Q: What does r2SCAN+D3(BJ)-ATM give for rhombohedral CuGaC4PN3 (R3m, No. 160) (remark: doubtful: the cell and its end members may not have kept one structure)?
A: The energy of mixing from CuGaC4N4 and CuGaC4P4 in the P-43m structure is -34.32 meV/atom.